First-principles data

[r2SCAN+rVV10] In2AgTlCl8 (space group R-3): formation energy = -1.24 eV per atom